DFT results

- beryllium phosphide [P42/nmc, tetragonal]: r2SCAN bulk modulus K 95 GPa
- C32H28Co3N6O10 [P-1, triclinic]: r²SCAN+rVV10 bulk modulus K 23 GPa
- Al1 Ga1 Mg1 O4 [P4122, tetragonal]: r2SCAN bulk modulus K 206 GPa
- SrZnOS [P63mc]: r2SCAN bulk modulus K 70 GPa
- Ca1 Ir2 Y1 [P4/mmm, tetragonal]: HSE06 bulk modulus K 108 GPa
- Ta5NbW6 [Immm]: PBEsol bulk modulus K 261 GPa
- V3MnO [P4/mmm]: r2SCAN bulk modulus K 121 GPa
- MnZn3Te2Se2 [Cmm2], on the lattice of MnNi3Te2Se2: SevenNet-l3i5 (machine-learned potential) bulk modulus K 42 GPa